DFT results

When the V$_{\mathrm{S}}$ defect in Sr$_{2}$ScGaS$_{5}$ (space group Cmc2$_{1}$) (4a position with (x, y, z) = (0, 0.29, 0.02)) is calculated with r2SCAN with HSE06 band edges (remark: further charges may be stable), the PL FWHM (300 K, hole capture, initial charge +1) is 0.46 eV.
We ran r2SCAN on the (11-20) surface of Co3Ni (space group R-3m) (7.3 Å film) and found that its specific surface energy is 2.60 J m⁻².
When CaLaAu$_{2}$Zn$_{2}$ (space group P$\bar{3}$m1) is calculated with r2SCAN, the elastic constant C$_{11}$ is 121 GPa, the elastic constant C$_{12}$ is 74.8 GPa, the elastic constant C$_{13}$ is 43.4 GPa, the elastic constant C$_{33}$ is 57.8 GPa, the elastic constant C$_{44}$ is 10.1 GPa and the elastic constant C$_{14}$ is -0.4 GPa.
When Mn$_{2}$B (space group I4/mcm) ((100) in-plane biaxial strain of -1%) is calculated with HSE06, the frequency of the lowest Γ-point optical mode (negative values denote imaginary frequencies) is 54.80 cm⁻¹.
We ran r2SCAN+U on CmVO3 (space group Pnma) and found that its cell volume per atom is 11.8 A^3/atom.
When the neutral V$_{\mathrm{Ag}}$ defect in Au$_{2}$AgTe$_{4}$ (space group C2/c) (28-atom host supercell) is calculated with PBEsol, the D(E) averaged from about 0.4 eV below to about 0.4 eV above E$_{F}$ is 0.452 states/eV per atom.
We ran r2SCAN+rVV10 on Ra$_{2}$HOAt (space group C2/m) and found that its m*$_{h}$,b is 1.8 m₀, its hole effective mass along the a axis is 3.2 m₀ and its out-of-plane hole effective mass (⊥ ab) is 29 m₀.
We ran r2SCAN on a (010)-oriented Zr$_{8}$Co$_{2}$IrCu surface (space group C222) (outermost layer 4 Zr, subsurface 2 Zr and, on the other side, outermost layer 2 Zr, subsurface Co$_{2}$IrCu) and found that its averaged surface energy E$_{surf}$ is 1.87 J m⁻² and its mean direction-averaged surface stress (tensile positive) is 0.8 N/m.
When Sc$_{6}$Pd$_{5}$Bi (space group Immm) is calculated with r2SCAN, the formation energy is -0.82 eV/atom.
When TlCuAlF$_{6}$ (space group C2) is calculated with r2SCAN+U, the n(Al 3p) per atom summed over filled states is 0.5, the VBM-referenced center of mass of the occupied Al 3p partial DOS is -4.34 eV, the n(F 2p) per atom summed over filled states is 5.7 and the VBM-referenced center of mass of the occupied F 2p partial DOS is -3.31 eV.
When CoRh$_{2}$ (space group P$\bar{3}$m1) is calculated with r2SCAN, the ρ × λ (worst axis) is 11.9 ×10⁻¹⁶ Ω m².
When Y$_{2}$ScCu$_{3}$Ga$_{4}$ (space group P$\bar{4}$m2) is calculated with r2SCAN, the ρ × λ (worst axis) is 64.4 ×10⁻¹⁶ Ω m².
When CoSnS (space group P21/c) is calculated with r2SCAN (remark: without LO-TO splitting), the highest-frequency Γ mode without LO–TO splitting is 412 cm⁻¹.
When NiMn$_{5}$(PO$_{4}$)$_{6}$ (space group R3) is calculated with r2SCAN+U, the electron effective mass in the ab plane is 1.2 m₀ and the effective electron mass in the c direction is 1.2 m₀.
We ran r2SCAN+rVV10 on C$_{12}$H$_{14}$Br$_{2}$N$_{2}$PdS (space group P$\bar{1}$) and found that its n(C 2p) per atom summed over filled states is 2.9, its VBM-referenced center of mass of the occupied C 2p partial DOS is -5.16 eV, its n(S 3p) per atom summed over filled states is 3.8, its VBM-referenced center of mass of the occupied S 3p partial DOS is -3.83 eV, its n(Br 4p) per atom summed over filled states is 5.5 and its VBM-referenced center of mass of the occupied Br 4p partial DOS is -1.14 eV.
When Co$_{3}$MnO$_{8}$ (space group R$\bar{3}$m) is calculated with r2SCAN with spin–orbit coupling, the magnetocrystalline anisotropy constant is 0.37 MJ/m³ and the magnetocrystalline energy is 0.070 meV per magnetic atom.